crystal & symmetry & functional & result \\
\hline
GaCrO$_{3}$ & R32, rhombohedral & r2SCAN+U & cell volume (hexagonal axes) 291.0 Å³; number of atoms in the cell 30 \\
GeP$_{2}$ & Pa-3, cubic & DFT-PBEsol & cell volume 208.9 Å³; number of formula units Z 4 \\
Lu7Ni2B4C7 & I4/mmm & DFT-r2SCAN & cell volume (Z = 2) 508.0 Å³; volume per atom 12.70 Å³ \\
Ru$_{3}$Ni & Imm2, orthorhombic & vdW-DF3-opt1 & cell volume 102.6 Å³; number of formula units Z 2 \\
CaMgCdP$_{2}$ & P3m1, trigonal & DFT-r2SCAN & cell volume 109.3 Å³; number of atoms in the cell 5; volume per atom 21.86 Å³ \\
LaBiO$_{2}$Te & I4mm, tetragonal & r2SCAN+rVV10 & cell volume 209.8 Å³; number of formula units Z 2 \\
Ni$_{4}$Sb$_{3}$Te$_{2}$ & P-6m2, hexagonal & DFT-r2SCAN & cell volume 355.0 Å³; number of atoms in the cell 18 \\
ScAl$_{2}$N$_{3}$ & Cm, monoclinic & PET-OMat-S (machine-learned potential) & cell volume (Z = 4) 280.3 Å³; volume per atom 11.68 Å³ \\
La3Co4Si2B2Br & P4/mmm & DFT-r2SCAN & cell volume (12 atoms) 210.4 Å³ \\
Ti5In4Si & P4/mmm & DFT-PBEsol & cell volume 175.5 Å³; number of atoms in the cell 10; volume per atom 17.55 Å³ \\
Pt$_{8}$GeSi$_{7}$ & Pm, monoclinic & PET-OMat-S (machine-learned potential) & cell volume 248.0 Å³; number of formula units Z 1 \\
SiSbTe3 & P21/m & r2SCAN+rVV10 & cell volume 295.4 Å³; number of formula units Z 2; volume per atom 29.54 Å³ \\
ZnMo$_{3}$S$_{4}$ & P1, triclinic & DFT-r2SCAN & cell volume (16 atoms) 284.6 Å³ \\
SbS2 & P21 & r2SCAN+rVV10 & cell volume (Z = 8) 577.2 Å³; volume per atom 24.05 Å³ \\
Heusler NbNi$_{2}$Al & - & DFT (LDA) & cell volume 202.2 Å³; number of formula units Z 4 \\
Pb$_{2}$CGe & P-4m2, tetragonal & DFT-PBEsol & cell volume (8 atoms) 196.6 Å³ \\